r2SCAN meta-GGA predicts that Ba$_4$La$_{16}$Ni$_{20}$Sn$_{37}$Sb$_3$ in Cm has a magnetic moment of 0.00 μB/formula unit. r2SCAN meta-GGA gives Zr$_2$Nb$_3$Si$_3$ in P6$_3$/mcm a total spin moment of 1.18 μB per formula unit. r2SCAN meta-GGA gives NaTi2(AsO4)3 in R-3c a total magnetic moment per formula unit of 0.00 μB. r²SCAN+rVV10 predicts that Ti3Mn2 in I4/mmm has a net moment per formula unit of 0.34 μB. r2SCAN meta-GGA gives Ni$_4$Zn$_3$Al$_6$Si in P6$_3$/mmc a magnetic moment of 0.00 μB per formula unit. r2SCAN meta-GGA predicts that Gd$_2$N in R-3m (remark: another spin order may be lower) has a total magnetic moment per formula unit of 15.22 μB. HSE06 hybrid DFT predicts that Ti$_2$VO$_4$ in Fdd2 has a total spin moment of 5.00 μB per formula unit. HSE06 hybrid DFT predicts that Hf$_2$(CN$_2$)N$_2$ in P-3m1 has a total magnetic moment per formula unit of 0.00 μB. r²SCAN+rVV10 gives Cs$_2$PuBr$_6$ in Fm-3m a total magnetic moment of 0.00 μB/formula unit. DFT-LDA predicts that α-MoCl$_3$ has a total spin moment of 0.45 μB per formula unit. AK13 predicts that Ca2MnWO6 in P21/c (remark: other calculations of this phase find no net moment) has a magnetic moment of 5.0 μB/formula unit. optB86b-vdW predicts that Fe$_4$Ir$_2$GaGe in P-4m2 has a total spin moment of 9.73 μB per formula unit.